Calculated properties

Task: estimate the PET-OMat-S (machine-learned potential) result for chalcopyrite AgAlSe2 (I-42d) (+2% uniaxial strain along [001]) (remark: without LO-TO splitting).
Answer: highest zone-center phonon 340 cm-1

Task: estimate the HSE06 result for Ba6Bi3Se2 (I4/mmm).
Answer: volume 47 Å³/atom

Q: What does HSE06 give for the point defect v_S in low-temperature GeS2 (Fdd2) (site 16b at 0.06 0.37 0.82)?
A: The transition level above valence band (+2/0) is 1.03 eV, the transition level below conduction band (+2/0) is 2.49 eV, the transition level above valence band (0/-1) is 2.55 eV, the transition level below conduction band (0/-1) is 0.97 eV, the transition level above valence band (-1/-2) is 2.81 eV and the transition level below conduction band (-1/-2) is 0.71 eV.

Q: What does r2SCAN give for Hf3Ti2Al3 (P63/mcm)?
A: The formation energy is -0.4 eV/atom.

Q: What does HSE06 give for Li3CuCl4 (lithium copper chloride) (I-42m)?
A: The formation energy is -1.6 eV/atom.

Q: What does Meep, on r²SCAN give for LiMg6Ga (Amm2)?
A: The wire-grid extinction ratio at 365 nm is 22.6 dB and the wire-grid transmittance at 365 nm is 82 %.

Q: What does r²SCAN+rVV10 give for GaCd2AgSe2S2 (Cm)?
A: The volume is 25 Å³/atom.

Q: What does r2SCAN give for AgTaO5Se (Pbcm)?
A: The volume is 14 Å³/atom.

Task: estimate the r²SCAN+rVV10 result for Y7MnBr12 (yttrium manganese bromide) (R-3).
Answer: volume 31 Å³/atom

Task: estimate the HSE06 result for the Ti-Zr-Bi compound TiZr6Bi (P-3).
Answer: density of states within about 0.4 eV of the Fermi level 1.026 states/eV per atom

Task: estimate the HSE06+BSE result for Ca2AuO2Cl (R-3m) (-2% biaxial strain in the (0001) plane).
Answer: binding energy of the lowest direct exciton 0.704 eV, energy of the lowest bright exciton 3.344 eV and refractive index at 589 nm with excitons 2.303

Task: estimate the r2SCAN result for the Ru-Ga compound RuGa6 (Cmcm).
Answer: nearest neighbours (Ru–Ga) 2.56 Å and nearest neighbours (Ga–Ga) 2.63 Å

Task: estimate the r²SCAN+rVV10 result for CaSO4·2H2O gypsum.
Answer: quadrupole coupling size (S) 0.319 MHz and highest NQR line (S) 0.184 MHz

Task: estimate the r2SCAN result for LiBa3PtO6 (lithium barium platinum oxide) (R-3c).
Answer: states at Fermi level with spin-orbit coupling 0.49 per eV per atom

Q: What does LDA give for the Ti-Nb-Co-Ni compound TiNbCo5Ni (Pmm2) (remark: doubtful)?
A: The volume is 11 Å³/atom.

Task: estimate the rVV10 result for TaSe2 (tantalum selenide) (R-3m) (-2.25% uniaxial strain along [11-20], other dimensions held).
Answer: lowest optical phonon at the zone centre (negative if imaginary) 140.2 cm⁻¹

Task: estimate the r²SCAN+U result for LiWO3 (lithium tungsten oxide) (C2/m).
Answer: energy above hull 58 meV/atom and density 7.00 g/cm³

Task: estimate the r²SCAN+rVV10 result for VSe5 (vanadium selenide) (Cmcm).
Answer: density 5.17 g/cm³

Q: What does HSE06 give for Sc15InTa16O64 (scandium indium tantalum oxide) (C2)?
A: The calculated band gap is 5.7 eV.

Task: estimate the HSE06 result for Cs2NaMnF6 (cesium sodium manganese fluoride) (C2/m).
Answer: calculated band gap 3.5 eV

Q: What does r2SCAN give for NdCrS3 (Pnma) (at 600 K)?
A: The lattice thermal conductivity is 2.5 W/(m K), the isotopically pure lattice thermal conductivity is 2.5 W/(m K), the lattice thermal conductivity in 100 nm grains is 2.0 W/(m K), the lattice thermal diffusivity is 1.2 mm²/s, the isochoric heat capacity is 2.10 MJ/(m³ K) and the heat capacity weighted anharmonic linewidth percent of frequency is 2.3.

Q: What does r2SCAN give for B2 PdCa?
A: The plasma energy is 4.8 eV, the root mean square Fermi speed is 0.76 ×10⁶ m/s, the coupling weighted logarithmic mean phonon energy is 9.3 meV, the coupling weighted root mean square phonon energy is 14 meV, the lambda times mean square phonon energy is 28 meV² and the phonon energy below which half of lambda lies is 8.2 meV.

Q: What does r2SCAN give for Y2PS (P4/mmm)?
A: The reflectance (450 nm) is 21 %, the reflectance (550 nm) is 16 %, the reflectance (633 nm) is 9 % and the reflectance (650 nm) is 10 %.

Q: What does r²SCAN+rVV10 give for InSn2Te4 (indium tin telluride) (I-42d)?
A: The states at the Fermi level per eV per atom of its element (In 5s) is 0.023, the states at the Fermi level per eV per atom of its element (In 5p) is 0.035, the states at the Fermi level per eV per atom of its element (Sn 5s) is 0.23, the states at the Fermi level per eV per atom of its element (Sn 5p) is 0.080, the states at the Fermi level per eV per atom of its element (Te 5s) is 0.007 and the states at the Fermi level per eV per atom of its element (Te 5p) is 0.31.